Calculated properties

formula  symmetry  theory  result
YAu6Ga2  #12  r2SCAN  unit cell volume 345.2 Å³; number of atoms in the cell 18
HfNb5CN5  #156  PBEsol  conventional cell volume (12 atoms) 128.8 Å³
CoPSe  #198  vdW-DF2  unit cell volume (12 atoms) 198.3 Å³; volume per atom 16.52 Å³
Cu2In2SeS3  #5  r2SCAN  cell volume 351.5 Å³; number of formula units Z 2
Ti3MoC3  #63  r2SCAN+rVV10  cell volume V (28 atoms) 313.3 Å³
Mg3NiO4  Cmmm  PBEsol  cell volume 147.3 Å³; number of atoms in the cell 16
fcc Ga  -  r2SCAN+D3(BJ)  cell volume (4 atoms) 69.91 Å³
NaMgSb  F-43m  r2SCAN  cell volume V (Z = 4) 319.0 Å³; volume per atom 26.58 Å³
BaPdSb2  #63  r2SCAN  volume of the unit cell (16 atoms) 455.6 Å³
Mn2CrSO7  #4  PBE+U  volume of the unit cell (22 atoms) 319.4 Å³
Sn5Te6  #166  r2SCAN  unit cell volume (hexagonal axes) 1080 Å³; number of formula units Z 3
Pb2TiSnO6  #107  MACE-MPA-0 (machine-learned potential)  unit cell volume 298.5 Å³; number of formula units Z 2; volume per atom 14.92 Å³